Computed values

When CsRb3Gd4Se8 (R-3m, no. 166) is calculated with HSE12 (remark: another spin order may be lower), the total spin moment is 28.0 μB per formula unit.

We ran PBEsol+SOC on MnCu4ZnGaSn (P4/mmm) (remark: another spin order may be lower) and found that its total spin moment is 3.65 μB per formula unit.

When BaZn2Ge2O7 (Cmcm, no. 63) is calculated with r2SCAN, the total spin moment is 0.00 μB per formula unit.

We ran r2SCANh on CaBiO2I (Cmcm, no. 63) and found that its total spin moment is 0.00 μB per formula unit.